Fe2Pt5Al in Pbam, No. 55 by DFT-r2SCAN -> n(Fe 3d) per atom summed over filled states 6.4, normalized first moment of the occupied Fe 3d projected density of states about EF -4.16 eV, n(Pt 5d) per atom summed over filled states 9.1, normalized first moment of the occupied Pt 5d projected density of states about EF -3.96 eV, n(Al 3p) per atom summed over filled states 2.4, normalized first moment of the occupied Al 3p projected density of states about EF -4.95 eV